Simulation summary

Y3Pd4Sn4 (space group Immm, no. 71) / r2SCAN meta-GGA / R at λ = 450 nm: 49 % / R at λ = 550 nm: 45 % / R at λ = 633 nm: 48 % / R at λ = 650 nm: 47 %
RaCe2Mn2O7 (space group I4/mmm, no. 139) / r2SCAN+U / wavelength at the reflectance minimum: 600 nm / R_min at the reflectivity dip: 8 %
Pd3Tl (space group Pm-3m, no. 221) / r2SCAN meta-GGA / bulk elastic modulus: 148 GPa
LaNi2Ga2 (space group I4/mmm, no. 139) / r2SCAN meta-GGA / minimum nickel–gallium bond distance d_min: 2.37 Å / minimum lanthanum–nickel bond distance d_min: 3.25 Å
Ba2MgIn3 (space group Cm, no. 8), -1.5% biaxial strain in the (001) plane / SevenNet-l3i5 (machine-learned potential) (remark: without LO-TO splitting) / ω_max(Γ): 189 cm-1
In3SbSe2 (space group Immm, no. 71), at 0.5 GPa / SevenNet-0 (machine-learned potential) / lowest optical phonon frequency at Γ (imaginary shown as negative): -50.57 cm-1
C10H9NO5S (space group P-1, no. 2) / r2SCAN+rVV10 / B/G: 3.50 / longitudinal wave speed cL: 3.13 km s⁻¹ / transverse acoustic velocity: 1.42 km s⁻¹ / mean sound speed: 1.61 km s⁻¹ / Debye temperature: 222 K / amorphous limit of the lattice thermal conductivity: 0.72 W/m-K
Rb3NI (space group P-1, no. 2) / HSE06 hybrid DFT / largest unsigned sphere-projected magnetic moment among nitrogen sites: 0.19 μ_B
rock-salt YN (space group Fm-3m), interstitial H, in the growth that favours it most / r2SCAN with HSE06 band edges / defect formation energy at mid-gap: 0.57 eV
K2ThGeTe4 (space group P2/m, no. 10) / r2SCAN+rVV10 / E above hull: 55 meV atom⁻¹ / cohesion energy: 3.86 eV per atom / density: 5.23 g cm⁻³ / spin-orbit-corrected formation energy per atom: -1.068 eV per atom
HfMnAl2 (space group P4/mmm, no. 123) / r2SCAN meta-GGA / unscreened plasma frequency: 3.38 eV / vF,rms: 4.53 ×10⁵ m/s / ρλ: 20.7 ×10⁻¹⁶ Ω m² / plasma frequency along the direction where it is lowest: 3.23 eV / maximum plasma frequency: 3.45 eV / ρ0λ along the best axis: 19.9 ×10⁻¹⁶ Ω m²
InAl4P4As (space group Imm2, no. 44), (100) surface, 7.9 Å film / MACE-MPA-0 (machine-learned potential) / γ_surf: 0.71 J/m2
Sr2(O2)F2 (space group C2/m, no. 12) / HSE06+D3 / calculated Eg: 5.54 eV
Rb2K3LiI6 (space group C2/m, no. 12) / r2SCAN+rVV10 / calculated minimum direct band gap: 4.37 eV / calculated fundamental gap including spin–orbit effects: 4.07 eV
Sc2HfGa (space group P4/mmm, no. 123) / HSE12s (remark: doubtful) / average Fermi velocity: 3.472 10⁵ m/s
EuAu2Si2 (space group I4/mmm) / r2SCAN meta-GGA (remark: metallic, and in good metals electrons carry most of the heat) / B/G: 2.17 / longitudinal wave speed cL: 4.01 km s⁻¹ / transverse acoustic velocity: 2.14 km s⁻¹ / mean sound speed: 2.39 km s⁻¹ / Debye temperature: 266 K / amorphous limit of the lattice thermal conductivity: 0.64 W/m-K
Sn2IF3 (space group C2221, no. 20) / r2SCAN meta-GGA / F 2p orbital occupancy per atom: 5.6 / F 2p-band center vs. VBM (occupied states): -5.22 eV
ScCu4In (space group F-43m, no. 216) / the RPA on formation and cohesion (on r2SCAN's orbitals) / atomisation energy per atom within the random phase approximation (RPA): 3.54 eV per atom
LaAuZnGa2 (space group I-4m2, no. 119) / r2SCAN meta-GGA / mean Bader basin volume V_Bader of La: 22.7 Å3 / mean Bader basin volume V_Bader of Au: 24.8 Å3 / mean Bader basin volume V_Bader of Zn: 16.6 Å3 / mean Bader basin volume V_Bader of Ga: 18.3 Å3
CaAl2Te4 (space group I422, no. 97) / DFT (PBEsol) / lowest optical phonon frequency at Γ (imaginary shown as negative): 48.60 cm-1
strontium dialuminate (SrAl4O7) (space group C2/c, no. 15), (001) surface, O termination above O and O / r2SCAN meta-GGA / depth of empty surface states below the conduction band minimum: 0.35 eV / half the trace of the surface stress tensor (tensile positive): 1.2 N/m
CaMo6Te6 (space group P-6, no. 174) / r2SCAN+rVV10 / volume: 25.3 Å³/atom
AlTaN2 (space group P3m1, no. 156) / r2SCAN meta-GGA (remark: the magnetic order is undecided) / largest site-resolved magnetic moment: 0.12 μ_B / magnetisation μ0M: 0.04 T / absolute spin polarisation at the Fermi level: 9 %
PbFeMo2O8 (space group C2/m) / r2SCAN+U / electric field gradient (EFG) Vzz at lead nuclei: -24.9 ×10²¹ V/m² / asymmetry parameter η of the Pb EFG tensor: 0.04 / electric field gradient (EFG) Vzz at iron nuclei: 20.1 ×10²¹ V/m² / asymmetry parameter η of the Fe EFG tensor: 0.28 / electric field gradient (EFG) Vzz at molybdenum nuclei: 5.94 ×10²¹ V/m² / asymmetry parameter η of the Mo EFG tensor: 0.01